K2MgHfO4 (C2/m) was studied in PBEsol (remark: doubtful), where its mh* (harmonic average over directions) equals 2.012 m₀.